{"compound": "Ge2TiSiO8", "space_group": "Pmmm, no. 47", "method": "HSE06 hybrid DFT", "unit cell volume [Å³]": 110.1, "number of atoms in the cell": 12}